DFT results

With r2SCAN, we obtain for CaMgPd intermetallic (space group Pnma) a ratio of the second-greatest to the greatest of the three principal plasma energies of 0.94, a share of sunlight that a flat surface absorbs of 30 %, a transmittance of daylight through a film 200 nm thick of 0.00 %, a plasmonic quality −ε1/ε2 at 555 nm of 1.20, a reflectance at 555 nm of 70 % and a contrast of the reflectance between polarisations at 555 nm of 3 points.
With r2SCAN, we obtain for LiY12Co6 (space group Im-3) a ratio of the second-greatest to the greatest of the three principal plasma energies of 1, a share of sunlight that a flat surface absorbs of 43 %, a transmittance of daylight through a film 200 nm thick of 0.00 %, a plasmonic quality −ε1/ε2 at 555 nm of 0.09, a reflectance at 555 nm of 53 % and a contrast of the reflectance between polarisations at 555 nm of 0 points.
With r2SCAN+rVV10, we obtain for MoRuBe intermetallic (space group Ima2) a ratio of the second-greatest to the greatest of the three principal plasma energies of 0.51, a share of sunlight that a flat surface absorbs of 38 %, a transmittance of daylight through a film 10 nm thick of 12 %, a plasmonic quality −ε1/ε2 at 633 nm of 0.00, a reflectance at 633 nm of 61 % and a contrast of the reflectance between polarisations at 633 nm of 3 points.
With r2SCAN, we obtain for TiGeSi (space group Cmcm) a ratio of the second-greatest to the greatest of the three principal plasma energies of 0.94, a share of sunlight that a flat surface absorbs of 47 %, a transmittance of daylight through a film 200 nm thick of 0.00 %, a plasmonic quality −ε1/ε2 at 555 nm of 0.00, a reflectance at 555 nm of 51 % and a contrast of the reflectance between polarisations at 555 nm of 12 points.
Calculations on MgPtSn intermetallic (space group P6_3mc) with r2SCAN yield a ratio of the second-greatest to the greatest of the three principal plasma energies of 0.91, a share of sunlight that a flat surface absorbs of 33 %, a transmittance of daylight through a film 10 nm thick of 38 %, a plasmonic quality −ε1/ε2 at 633 nm of 0.76, a reflectance at 633 nm of 56 % and a contrast of the reflectance between polarisations at 633 nm of 24 points.